Simulation summary

formula & space group & method & result \\
\hline
strontium bismuth aluminum oxide SrBi2Al2O7 & #155 & r2SCAN shifted to the HSE06 gap & n(E ⊥ c) at 589 nm 1.95; refractive index along the c axis at 589 nm 1.85 \\
lithium promethium yttrium sulfide Li3Pm2YS6 & #12 & r2SCAN shifted to the HSE06 gap & RI (λ = 589 nm, ⊥ ab plane) 2.38; refractive index at 589 nm for light polarized along a 2.50; n (E ∥ b, λ = 589 nm) 2.50 \\
calcium bismuth oxide Ca2Bi10O17 & #1 & r2SCAN+rVV10 shifted to the HSE06 gap & 589 nm refractive index for polarization 16° off the c-axis 2.33; 589 nm refractive index along an indicatrix axis inclined at 20° to a 2.44; refractive index n at 29° from [010] (λ = 589 nm) 2.47 \\
CaTiSn(PO4)3 & #161 & r2SCAN+U shifted to the HSE06 gap & n(E ⊥ c) at 589 nm 1.67; refractive index along the c axis at 589 nm 1.71 \\
LaAgOSe & P4/nmm & r2SCAN shifted to the HSE06 gap & n(E ⊥ c) at 589 nm 2.80; refractive index along the c axis at 589 nm 2.77 \\
lead actinium iodide PbAc2I2 & #166 & r2SCAN shifted to the HSE06 gap + spin-orbit coupling & n(E ⊥ c) at 589 nm 2.31; refractive index along the c axis at 589 nm 3.15 \\
CsSnVBr6 & P312 & r2SCAN+U+rVV10 shifted to the HSE06 gap & n(E ⊥ c) at 589 nm 1.75; refractive index along the c axis at 589 nm 1.96 \\
C13H13BrN2O3 & #2 & r2SCAN+rVV10 shifted to the HSE06 gap & refractive index n at 27° from [010] (λ = 589 nm) 1.68; 589 nm refractive index along an indicatrix axis inclined at 31° to a 1.74; 589 nm refractive index for polarization 41° off the c-axis 1.90 \\
CrPaSiO6 & #163 & r2SCAN+U shifted to the HSE06 gap & n(E ⊥ c) at 589 nm 2.23; refractive index along the c axis at 589 nm 2.06 \\
Rb2TcI5Br & #107 & r2SCAN+rVV10 shifted to the HSE06 gap & n(E ⊥ c) at 589 nm 2.90; refractive index along the c axis at 589 nm 2.71 \\
RaCo2(PO4)2 & #148 & r2SCAN+U shifted to the HSE06 gap & n(E ⊥ c) at 589 nm 1.77; refractive index along the c axis at 589 nm 1.76 \\
C6H14N4O6 & #14 & r2SCAN+rVV10 shifted to the HSE06 gap & 589 nm refractive index along an indicatrix axis inclined at 48° to a 1.46; 589 nm refractive index for polarization 32° off the c-axis 1.68; n (E ∥ b, λ = 589 nm) 1.69 \\